Computed values

## Al₂In₂AsSb₃ (space group Pmm2)
PET-OMAD-S (machine-learned potential) results
volume of the unit cell: 240.3 Å³
number of formula units Z: 1
volume per atom: 30.04 Å³

## ordered ZrPtSe₃.₅Te₀.₅ (space group P3m1)
rev-vdW-DF2 results
volume of the unit cell (12 atoms): 284.0 Å³

## TiGe (space group P4/mmm)
PBEsol results
volume of the unit cell (2 atoms): 30.64 Å³
volume per atom: 15.32 Å³

## Ba3InS4Cl (space group I4/mcm)
r2SCAN+rVV10 results
volume of the unit cell: 1004 Å³
number of formula units Z: 4
volume per atom: 27.90 Å³

## Pt (platinum) (space group I4/mmm)
PBEsol results
volume of the unit cell: 30.41 Å³
number of atoms in the cell: 2

## Ca2PbCl6 (space group P-31m)
rev-vdW-DF2 results
volume of the unit cell: 258.2 Å³
number of atoms in the cell: 9

## willemite-II Si3N4 (space group I-43d)
PET-OMAD-S (machine-learned potential) results
volume of the unit cell: 269.4 Å³
number of atoms in the cell: 28

## Sb4As2TeS3 (space group Cm)
rev-vdW-DF2 results
volume of the unit cell: 518.7 Å³
number of formula units Z: 2

## HgZnSSe (space group P2221)
AM05 results
volume of the unit cell (8 atoms): 195.0 Å³

## Li₄RbCsSb₂ (space group Pmm2)
LDA results
volume of the unit cell: 227.2 Å³
number of formula units Z: 1

## Ru₃Al₂Ti (space group P4/mmm)
PBEsol results
volume of the unit cell: 81.04 Å³
number of formula units Z: 1

## GaAs (gallium(III) arsenide)
PBE results
volume of the unit cell (8 atoms): 191.9 Å³

## InV2O6 (space group C2/m)
r²SCAN results
volume of the unit cell (18 atoms): 205.7 Å³
volume per atom: 11.43 Å³

## TiHfSe₄ (space group C2/m)
BEEF-vdW results
volume of the unit cell: 310.5 Å³
number of formula units Z: 2

## NiMo₄ (space group Fmmm)
r²SCAN results
volume of the unit cell (20 atoms): 293.6 Å³

## GaNi₆Ti (space group P4/mmm)
MACE-MPA-0 (machine-learned potential) results
volume of the unit cell (Z = 1): 93.05 Å³
volume per atom: 11.63 Å³

## AlBN₂ (space group R3̄m)
HSE06 results
volume of the unit cell (hexagonal axes): 111.7 Å³
number of atoms in the cell: 12
volume per atom: 9.310 Å³

## Cd2UOsO8 (space group Cmmm)
r²SCAN results
volume of the unit cell: 321.6 Å³
number of atoms in the cell: 24

## AlIn4As2Sb3 (space group Cm)
PBEsol results
volume of the unit cell: 616.9 Å³
number of formula units Z: 2

## Ga2BAs3 (space group Imm2)
PET-MAD-S 1.6 (machine-learned potential) results
volume of the unit cell (12 atoms): 231.9 Å³

## La2OSe2 (space group Pnma)
PBEsol results
volume of the unit cell (20 atoms): 489.5 Å³
volume per atom: 24.47 Å³

## K3Ac2ScS6 (space group C2/m)
r2SCAN+rVV10 results
volume of the unit cell: 673.7 Å³
number of formula units Z: 2

## GaCsTe₂ (space group C2/c)
r2SCAN+rVV10 results
volume of the unit cell: 2502 Å³
number of atoms in the cell: 64

## RhVMo₂ (space group P4/mmm)
OFR2 results
volume of the unit cell: 57.61 Å³
number of formula units Z: 1

## RaPbF6 (space group R-3)
r²SCAN results
volume of the unit cell (hexagonal axes): 381.6 Å³
number of atoms in the cell: 24

## NiWO4 (space group P2/c)
r2SCAN+rVV10 results
volume of the unit cell (Z = 2): 125.9 Å³
volume per atom: 10.49 Å³

## Ga₂In₂Se₃Te (space group P3m1)
LDA results
volume of the unit cell: 219.4 Å³
number of formula units Z: 1

## Ni₂OSe (space group R3̄m)
SevenNet-l3i5 (machine-learned potential) results
volume of the unit cell (hexagonal axes): 150.1 Å³
number of atoms in the cell: 12

## SrBa₂Si₃O₉ (space group Cmc2₁)
r²SCAN results
volume of the unit cell: 933.6 Å³
number of formula units Z: 4
volume per atom: 15.56 Å³

## Sc₇Cl₁₂ (space group R3)
r²SCAN results
volume of the unit cell (hexagonal axes, 57 atoms): 1310 Å³
volume per atom: 22.98 Å³

## In₂BeO₄ (space group Fd3̄m)
PBE results
volume of the unit cell: 644.6 Å³
number of atoms in the cell: 56

## Pt₄LaCa (space group C2/m)
HSE06 results
volume of the unit cell: 267.7 Å³
number of formula units Z: 2